According to DFT-PBEsol, HfGeO4 (hafnium germanate) (P4/nbm) has a unit cell volume of 120.7 Å³, a number of atoms in the cell of 12 and a volume per atom of 10.06 Å³.